Computed values

Calculations on the (110) surface plane of Rh$_2$ZnGe (No. 225) with r2SCAN meta-GGA yield a work function of 4.9 eV.
With r2SCAN meta-GGA, we obtain for the (100) surface plane of Y$_4$PdPt$_3$ (No. 6) (outermost layer YPt, subsurface YPt, Y and Pd) a work function of 3.2 eV.